compound & method & result \\
\hline
cubic IrP$_3$(100)/cubic Cu$_3$TaS$_4$(100) junction & r2SCAN+rVV10 & shortest nearest-neighbor distance across the interface 2.31 Å \\
rhombohedral Pt$_3$Te$_4$(0001)/tetragonal Ba$_3$SiO$_5$(112) junction & r2SCAN+rVV10 & shortest nearest-neighbor distance across the interface 3.38 Å; interfacial dipole 2.06 eV \\
hexagonal Ti(0001)/orthorhombic SrCaGe(101) junction, lattice match 2 & r2SCAN+rVV10 & shortest nearest-neighbor distance across the interface 2.65 Å; interfacial dipole 2.30 eV \\
P-3m1 Tm2O2S(0001) on Fd-3m Si(111) & r2SCAN+rVV10 & shortest nearest-neighbor distance across the interface 1.73 Å \\
cubic Ti$_2$C(100)/orthorhombic Ba$_2$In$_2$O$_5$(100) junction & r2SCAN+rVV10 & shortest nearest-neighbor distance across the interface 1.85 Å; interfacial dipole -0.85 eV \\
fcc Cu(100)/ferroelectric orthorhombic HfO$_2$(100) junction & r2SCAN+rVV10 & shortest nearest-neighbor distance across the interface 2.02 Å; interfacial dipole 0.180 eV \\
P63/mmc Zr(10-11) on P42/mnm TiO2(110) & r2SCAN+rVV10 & shortest nearest-neighbor distance across the interface 2.14 Å; interfacial dipole -1.22 eV \\
pyrite CuS$_2$(100)/tetragonal Pb$_2$ZrTiO$_6$(110) [perovskite (100)] junction & r2SCAN+rVV10 & shortest nearest-neighbor distance across the interface 2.73 Å; interfacial dipole -0.17 eV \\
α-Tl(0001)/cubic ZnGa$_2$O$_4$(111) junction & r2SCAN+rVV10 & shortest nearest-neighbor distance across the interface 2.46 Å; interfacial dipole 0.58 eV \\
tetragonal TaAs(001)/orthorhombic Hf$_3$AlN(010) junction & r2SCAN+rVV10 & shortest nearest-neighbor distance across the interface 2.85 Å \\
hexagonal WN(10$\bar{1}$0)/tetragonal BaZrN$_2$(001) junction & r2SCAN+rVV10 & shortest nearest-neighbor distance across the interface 3.10 Å; interfacial dipole 2.67 eV \\
Im-3m Nb(100) on Pcca BiGaO3(001) & r2SCAN+rVV10 & shortest nearest-neighbor distance across the interface 1.99 Å; interfacial dipole -1.04 eV \\
3C-Ag(111)/hexagonal Sr$_3$GaN$_3$(0001) junction & r2SCAN+rVV10 & shortest nearest-neighbor distance across the interface 2.48 Å; interfacial dipole 1.92 eV \\
cubic ScAl$_3$(100)/B3 AlSb(100) junction & r2SCAN+rVV10 & shortest nearest-neighbor distance across the interface 2.73 Å; interfacial dipole -0.85 eV \\
cubic NiMnSb(111)/SiO$_2$(110) (I$\bar{4}$2d) junction & r2SCAN+rVV10 & shortest nearest-neighbor distance across the interface 1.83 Å \\
Pm-3m ThTe(110) on P63/mmc TlInS2(10-12) & r2SCAN+rVV10 & shortest nearest-neighbor distance across the interface 2.73 Å; interfacial dipole -1.78 eV \\
hexagonal Pd$_2$Ge(10$\bar{1}$0)/hexagonal CdS(11$\bar{2}$0) junction & r2SCAN+rVV10 & shortest nearest-neighbor distance across the interface 2.48 Å; interfacial dipole 0.08 eV \\
hexagonal Ru(0001)/monoclinic Nb$_2$O$_5$(100) junction & r2SCAN+rVV10 & shortest nearest-neighbor distance across the interface 2.03 Å; interfacial dipole -0.14 eV \\
hexagonal NiSb(10$\bar{1}$1)/hexagonal AuSn(0001) junction & r2SCAN+rVV10 & shortest nearest-neighbor distance across the interface 2.55 Å; ΔΦ (NiSb relative to AuSn) -0.292 eV \\
tetragonal Pb$_2$ZrTiO$_6$(100) [perovskite (110)]/tetragonal CuGaSe$_2$(110) junction & r2SCAN+rVV10 & shortest nearest-neighbor distance across the interface 1.85 Å; interfacial dipole -2.17 eV \\
rhombohedral Sb(01$\bar{1}$5)/tetragonal BaSrTi$_2$O$_6$(110) [perovskite (100)] junction & r2SCAN+rVV10 & shortest nearest-neighbor distance across the interface 2.83 Å; interfacial dipole -0.35 eV \\
rhombohedral Bi(0001)/orthorhombic SnS(100) junction & r2SCAN+rVV10 & shortest nearest-neighbor distance across the interface 3.58 Å; interfacial dipole 0.04 eV \\
hexagonal NbSe$_2$(0001)/cubic BaSnO$_3$(100) junction & r2SCAN+rVV10 & shortest nearest-neighbor distance across the interface 2.88 Å; interfacial dipole -0.158 eV \\
tetragonal Ni$_3$P(110)/tetragonal Ca$_4$As$_2$O(001) junction & r2SCAN+rVV10 & shortest nearest-neighbor distance across the interface 2.50 Å; interfacial dipole 2.04 eV \\